Calculated properties

- ZrSiSe4 in I41/a: r²SCAN heat of formation -0.81 eV/atom
- ordered VGe0.5Si0.5As in P-4m2: revTPSS heat of formation -0.46 eV/atom